Task: estimate the r2SCAN result for Li2TaAs2 (P-3m1).
Answer: unit cell volume 85.25 Å³ and number of formula units Z 1

Task: estimate the r2SCAN result for monoclinic CsNaCd₃O₄ (Cm).
Answer: unit cell volume (18 atoms) 314.8 Å³

Task: estimate the PBEsol result for NiAs-type TiAs.
Answer: unit cell volume (4 atoms) 68.55 Å³

Q: What does PET-OMat-S (machine-learned potential) give for MgPt2 (Pnma)?
A: The unit cell volume (12 atoms) is 188.8 Å³.

Task: estimate the PBE result for hexagonal MoAs (P6₃/mmc).
Answer: unit cell volume (Z = 2) 65.55 Å³

Q: What does PBEsol give for cubic Ba₂ZrHfO₆ (Fm3̄m)?
A: The unit cell volume is 579.7 Å³ and the number of formula units Z is 4.

Q: What does r2SCAN+rVV10 give for monoclinic Hf₃Sn₅O₁₆ (C2)?
A: The unit cell volume (48 atoms) is 572.6 Å³ and the volume per atom is 11.93 Å³.

Task: estimate the revPBE result for yellow-phase CsPbI₃.
Answer: unit cell volume (20 atoms) 1072 Å³